With rVV10, we obtain for monoclinic C₄H₉N₇ (space group P2₁/m) (at 4 gigapascals) a conduction-band effective mass of 2.80 mₑ.
With r²SCAN+rVV10, we obtain for tetragonal Ga₂AsSe₄ (space group P4/nnc) a conduction-band effective mass of 0.43 mₑ.
Calculations on monoclinic Pu₂SrCs₃O₉ (space group Cm) with r2SCAN meta-GGA yield a conduction-band effective mass of 8.30 mₑ.